We ran r²SCAN on the catamarcaite Cu6GeWS8 (10-10) surface (top layer half a plane of Cu4S4, then CuWS2) and found that its theoretical gap at face is 1.19 eV.
We ran r²SCAN on the spinel Sc2MnSe4 (110) surface (top layer half a plane of Se, then half a plane of Sc, half a plane of Se and MnScSe2) and found that its theoretical gap at face is 0.86 eV.